Computed values

[PBEsol] SrCaMo2O8 (I-4): mean electronic dielectric constant ε_∞ = 3.905, average linear thermal expansion coefficient at 300 K = 12.98 10⁻⁶/K, heat-capacity-weighted average of the mode Grüneisen parameters at 300 K = 1.270, constant-pressure heat capacity at 300 K = 232.3 J/(mol K), entropy at 298.15 K = 261.0 J/(mol K), zero-frequency electronic refractive index (directional average) = 1.976